{"formula": "BaTiSe2S", "sg": "P4/mmm", "xc": "r2SCAN+rVV10", "energy above the hull (EAH) [meV per atom]": 82, "cohesive energy per atom [eV/atom]": 4.89, "density of states at the Fermi level [per eV per atom]": 0.21, "γ_bare [mJ/(mol K²)]": 2.50, "crystallographic density Dx [g/cm3]": 5.11}
{"formula": "fluorite-type CuAl2", "sg": "Fm-3m", "xc": "r2SCAN meta-GGA", "energy above the hull (EAH) [meV per atom]": 0.0, "cohesive energy per atom [eV/atom]": 3.90, "density of states at the Fermi level [per eV per atom]": 0.27, "γ_bare [mJ/(mol K²)]": 1.92, "crystallographic density Dx [g/cm3]": 4.14, "measured": "CuAl2 (I4/mcm): density = 4.35 g/cm³"}
{"formula": "Ru2FeGa", "sg": "P4/mmm", "xc": "r2SCAN meta-GGA", "energy above the hull (EAH) [meV per atom]": 50, "cohesive energy per atom [eV/atom]": 5.20, "density of states at the Fermi level [per eV per atom]": 0.80, "γ_bare [mJ/(mol K²)]": 7.52, "crystallographic density Dx [g/cm3]": 10.27}
{"formula": "ZrNbMo", "sg": "I4mm", "xc": "PBEsol+DMFT", "electronic specific heat coefficient Cel/T [mJ/(mol K²)]": 9.483}
{"formula": "amorphous In2O3-SnO2-ZnO (18.5 mol% SnO2 and 13.4 mol% ZnO, balance In2O3)", "xc": "r2SCAN+rVV10", "remark": "a learned potential made the glass", "S_vib(300 K) [k_B per atom]": 2.68, "E_ZPE [meV per atom]": 60.5}
{"formula": "In2SnS", "sg": "I-42d", "xc": "r2SCAN+rVV10", "energy above the hull (EAH) [meV per atom]": 80, "cohesive energy per atom [eV/atom]": 3.24, "density of states at the Fermi level [per eV per atom]": 0.003, "γ_bare [mJ/(mol K²)]": 0.024, "crystallographic density Dx [g/cm3]": 5.17, "formation enthalpy with spin-orbit coupling [eV/atom]": -0.286}
{"formula": "CsDyCdSe3", "sg": "Cmcm", "xc": "r2SCAN+rVV10", "vib. entropy (50 K) [J/(mol K)]": 49.8, "vib. entropy (100 K) [J/(mol K)]": 118.2, "vib. entropy (200 K) [J/(mol K)]": 209.4, "vib. entropy (298 K) [J/(mol K)]": 266.4, "vib. entropy (600 K) [J/(mol K)]": 369.6, "vib. entropy (1000 K) [J/(mol K)]": 445.2}
{"formula": "Ba4AsSe3", "sg": "I4/mmm", "xc": "r2SCAN+rVV10", "energy above the hull (EAH) [meV per atom]": 106, "cohesive energy per atom [eV/atom]": 4.53, "density of states at the Fermi level [per eV per atom]": 0.27, "γ_bare [mJ/(mol K²)]": 5.04, "crystallographic density Dx [g/cm3]": 4.92}
{"formula": "LaY12Co6", "sg": "Im-3", "xc": "r2SCAN meta-GGA", "energy above the hull (EAH) [meV per atom]": 77, "cohesive energy per atom [eV/atom]": 4.30, "density of states at the Fermi level [per eV per atom]": 0.89, "γ_bare [mJ/(mol K²)]": 39.9, "crystallographic density Dx [g/cm3]": 5.32}
{"formula": "beta-Ta2N", "xc": "r2SCAN meta-GGA", "V(300 K) [A^3/atom]": 13.37, "theoretical density at a temperature of 300 K [g/cm3]": 15.56, "bulk modulus without zero-point or thermal effects [GPa]": 301, "B(0 K) [GPa]": 296, "B(300 K) [GPa]": 294, "Cp at room temperature [J/(mol K)]": 62.4, "measured": "Ta2N (P63/mmc): heat capacity = 67.8 J/(mol K) (300 K, bulk material); Ta2N (hexagonal, P63/mmc): density = 15.86 g/cm³ (theoretical (X-ray) density); Ta2N (phase not stated): bulk modulus = 360 GPa"}
{"formula": "Co2Ni2GePb", "sg": "P4mm", "xc": "PBEsol+DMFT", "electronic specific heat coefficient Cel/T [mJ/(mol K²)]": 34.236}
{"formula": "CaCu2Sb2", "sg": "I4/mmm", "xc": "r2SCAN meta-GGA", "energy above the hull (EAH) [meV per atom]": 103, "cohesive energy per atom [eV/atom]": 3.36, "density of states at the Fermi level [per eV per atom]": 0.42, "γ_bare [mJ/(mol K²)]": 5.00, "crystallographic density Dx [g/cm3]": 6.20, "formation enthalpy with spin-orbit coupling [eV/atom]": -0.371}
{"formula": "TaMoGe2Si2", "sg": "Amm2", "xc": "PBEsol+DMFT", "electronic specific heat coefficient Cel/T [mJ/(mol K²)]": 4.110}
{"formula": "Ti2W3", "sg": "R-3m", "xc": "PBEsol+DMFT", "electronic specific heat coefficient Cel/T [mJ/(mol K²)]": 14.955}
{"formula": "Fe5Ge3", "sg": "C2/c", "xc": "r2SCAN meta-GGA", "energy above the hull (EAH) [meV per atom]": 60, "cohesive energy per atom [eV/atom]": 4.37, "density of states at the Fermi level [per eV per atom]": 0.50, "γ_bare [mJ/(mol K²)]": 9.36, "crystallographic density Dx [g/cm3]": 7.90}
{"formula": "Zr6ON", "sg": "P-31c", "xc": "r2SCAN meta-GGA", "energy above the hull (EAH) [meV per atom]": 0.0, "cohesive energy per atom [eV/atom]": 6.50, "density of states at the Fermi level [per eV per atom]": 0.66, "γ_bare [mJ/(mol K²)]": 12.40, "crystallographic density Dx [g/cm3]": 6.61}
{"formula": "Sr2HfMoO6", "sg": "Fm-3m", "xc": "PBEsol+DMFT", "electronic specific heat coefficient Cel/T [mJ/(mol K²)]": 43.25}
{"formula": "NbNi2B2", "sg": "I4/mmm", "xc": "r2SCAN meta-GGA", "energy above the hull (EAH) [meV per atom]": 13, "cohesive energy per atom [eV/atom]": 6.18, "density of states at the Fermi level [per eV per atom]": 0.42, "γ_bare [mJ/(mol K²)]": 4.95, "crystallographic density Dx [g/cm3]": 7.98}
{"formula": "MnPd3Cu4", "sg": "I4/mmm", "xc": "r2SCAN meta-GGA", "energy above the hull (EAH) [meV per atom]": 64, "cohesive energy per atom [eV/atom]": 4.06, "density of states at the Fermi level [per eV per atom]": 0.42, "γ_bare [mJ/(mol K²)]": 7.92, "crystallographic density Dx [g/cm3]": 9.84}
{"formula": "Zr2N", "sg": "P-3m1", "xc": "r2SCAN meta-GGA", "energy above the hull (EAH) [meV per atom]": 38, "cohesive energy per atom [eV/atom]": 6.73, "density of states at the Fermi level [per eV per atom]": 0.63, "γ_bare [mJ/(mol K²)]": 4.47, "crystallographic density Dx [g/cm3]": 6.65}
{"formula": "Sc2Hf2Sn2C", "sg": "I4/mmm", "xc": "r2SCAN meta-GGA", "energy above the hull (EAH) [meV per atom]": 80, "cohesive energy per atom [eV/atom]": 5.71, "density of states at the Fermi level [per eV per atom]": 0.71, "γ_bare [mJ/(mol K²)]": 11.76, "crystallographic density Dx [g/cm3]": 7.84, "formation enthalpy with spin-orbit coupling [eV/atom]": -0.722}
{"formula": "Ti4In2ON", "sg": "P-3m1", "xc": "r2SCAN meta-GGA", "energy above the hull (EAH) [meV per atom]": 58, "cohesive energy per atom [eV/atom]": 5.21, "density of states at the Fermi level [per eV per atom]": 0.62, "γ_bare [mJ/(mol K²)]": 11.76, "crystallographic density Dx [g/cm3]": 6.56}
{"formula": "AgAlCr4S8", "sg": "F-43m", "xc": "r2SCAN meta-GGA", "vib. entropy (50 K) [J/(mol K)]": 22, "vib. entropy (100 K) [J/(mol K)]": 85, "vib. entropy (200 K) [J/(mol K)]": 228, "vib. entropy (298 K) [J/(mol K)]": 342, "vib. entropy (600 K) [J/(mol K)]": 568, "vib. entropy (1000 K) [J/(mol K)]": 743}
{"formula": "Bi2In4S9", "sg": "P21/m", "xc": "r2SCAN+rVV10", "heat capacity Cv at 50 K [J/(mol K)]": 116, "heat capacity Cv at 100 K [J/(mol K)]": 222, "heat capacity Cv at 200 K [J/(mol K)]": 316, "heat capacity Cv at 298 K [J/(mol K)]": 346, "heat capacity Cv at 600 K [J/(mol K)]": 368, "heat capacity Cv at 1000 K [J/(mol K)]": 372}